Crystal	Space group	Method	Surface energy [J/m2]
orthorhombic Hf1 La1 Mo3 Ta5(010)	Cmcm, #63	r²SCAN	0.59